Computed values

r²SCAN, averaged at 300 K predicts that NaMnAs (space group P4/nmm, tetragonal) has an avg. m_h* of 0.69 m0.
r²SCAN, averaged at 300 K gives PbY4Ge3O14 (space group R-3m, rhombohedral) an avg. m_h* of 1.93 m0.
r²SCAN, averaged at 300 K predicts that NaAg3O2 (space group Ibam, orthorhombic) has an avg. m_h* of 1.10 m0.
r²SCAN+rVV10, averaged at 300 K gives MgZn(OH)4 (space group P2/m) an avg. m_h* of 1.55 m0.